{"compound": "monoclinic GaNi6Fe2", "space_group": "C2/m", "method": "r2SCAN with spin–orbit coupling", "spin contribution to the magnetization [T]": 1.11}
{"compound": "rhombohedral Hf2InNa2O2N3", "space_group": "R-3m", "system": "(10-17)-oriented surface", "method": "r2SCAN meta-GGA", "specific surface energy [J/m^2]": 1.38}